Q: What does GGA-PBEsol give for CoAgPtNiAl4 (space group Pmmm)?
A: The unit cell volume is 105.9 Å³, the number of atoms in the cell is 8 and the volume per atom is 13.24 Å³.

Q: What does GGA-PBEsol give for MgHg4Se2Te3 (space group C2/m)?
A: The unit cell volume is 506.2 Å³ and the number of formula units Z is 2.

Task: estimate the r2SCAN+U result for GaCrF5 (space group C2/c).
Answer: unit cell volume (28 atoms) 358.4 Å³ and volume per atom 12.80 Å³

Task: estimate the HSE result for HfTa2SiC4 (space group P3m1).
Answer: unit cell volume 107.8 Å³ and number of atoms in the cell 8

Task: estimate the HSE result for LiInS2 (space group P-4m2).
Answer: unit cell volume (4 atoms) 90.60 Å³

Q: What does PBE+D3(BJ) give for Bi3As5O12 (space group P1)?
A: The unit cell volume is 328.4 Å³, the number of formula units Z is 1 and the volume per atom is 16.42 Å³.

Q: What does PET-OMat-S+D3(BJ) (machine-learned potential) give for Li2Sc2TeSe3 (space group R3m)?
A: The unit cell volume (hexagonal axes) is 640.4 Å³ and the number of formula units Z is 3.

Task: estimate the HSE12 result for Ag2HgGeTe4 (space group I-42m).
Answer: unit cell volume (16 atoms) 514.7 Å³

Q: What does r²SCAN give for inverse perovskite Sc3AlN?
A: The unit cell volume (Z = 1) is 85.40 Å³.

Q: What does r²SCAN give for Ti2AuN MAX phase?
A: The unit cell volume is 107.4 Å³ and the number of atoms in the cell is 8.

Q: What does rigid-ion Morse (force field) give for SnO2 (space group P42/nmc)?
A: The unit cell volume (6 atoms) is 70.58 Å³.

Q: What does r2SCAN+rVV10 give for orthorhombic CsPbBr3?
A: The unit cell volume (20 atoms) is 782.6 Å³.

Task: estimate the rSCAN result for LiRhAl2 (space group Fm-3m).
Answer: unit cell volume 216.7 Å³ and number of atoms in the cell 16

Task: estimate the optB88-vdW result for Mg3CrO6 (space group R3).
Answer: unit cell volume (hexagonal axes) 309.0 Å³ and number of formula units Z 3

Task: estimate the r2SCAN+rVV10 result for VCl2F2 (space group I4/mmm).
Answer: unit cell volume 199.6 Å³, number of atoms in the cell 10 and volume per atom 19.96 Å³

Task: estimate the MACE-MPA-0 (machine-learned potential) result for HfNbCGa (space group P63mc).
Answer: unit cell volume 124.9 Å³, number of formula units Z 2 and volume per atom 15.61 Å³

Task: estimate the SG4 result for Ba2CuAgF12 (space group C2/m).
Answer: unit cell volume 457.9 Å³ and number of formula units Z 2

Task: estimate the PET-OMAD-S (machine-learned potential) result for NaO (space group P42/mmc).
Answer: unit cell volume (4 atoms) 64.54 Å³

Task: estimate the r2SCAN-L result for CdBe5S5Se (space group P3m1).
Answer: unit cell volume (12 atoms) 197.0 Å³ and volume per atom 16.42 Å³

Task: estimate the PET-OMat-S (machine-learned potential) result for Ru4Ge3Pb (space group R3).
Answer: unit cell volume (hexagonal axes) 380.8 Å³, number of atoms in the cell 24 and volume per atom 15.87 Å³

Q: What does r²SCAN give for Cu2HgO3 (space group C2/c)?
A: The unit cell volume (24 atoms) is 346.6 Å³.

Q: What does r²SCAN give for ScSi2 (space group Cmcm)?
A: The unit cell volume is 202.1 Å³, the number of atoms in the cell is 12 and the volume per atom is 16.84 Å³.

Q: What does r2SCANh give for Ag8PbCd15Ga8S32 (space group P1)?
A: The unit cell volume (64 atoms) is 1514 Å³.

Task: estimate the r²SCAN result for B2P2O7F2 (space group C2).
Answer: unit cell volume (26 atoms) 292.0 Å³ and volume per atom 11.23 Å³